DFT results

Compound  Space group  Functional  Result
ZnHf4C2P  P-6m2, no. 187  r2SCAN  ε2^inter(0.5 eV) 14; ε2^inter(0.75 eV) 33; ε2^inter(1 eV) 48; ε2^inter(1.25 eV) 19; ε2^inter(1.5 eV) 11; ε2^inter(2 eV) 6.8
AlAuTa2  Pmmm, no. 47  r2SCAN  ε2^inter(3 eV) 19; ε2^inter(5 eV) 8.2